First-principles data

At the r2SCAN meta-GGA level, Na3BN2 (P42/mnm) (remark: without LO-TO splitting) shows a top zone-centre optical mode of 1656 cm-1.
According to r2SCAN meta-GGA, HoCu3Br6 (R3) (remark: without LO-TO splitting) has a top zone-centre optical mode of 234 cm-1.